Simulation summary

Cs2PdH3Cl (Amm2) by DFT-PBEsol → unit cell volume 337.6 Å³, number of atoms in the cell 14
Sc2HfIr2 (P-3m1) by DFT-HSE06 → unit cell volume 98.52 Å³, number of formula units Z 1, volume per atom 19.70 Å³
Bi2Sb4STe8 (Cm) by HSE06+D3 → unit cell volume 963.7 Å³, number of atoms in the cell 30
GeTiN2 (R-3m) by DFT-PBE → unit cell volume (hexagonal axes) 133.2 Å³, number of atoms in the cell 12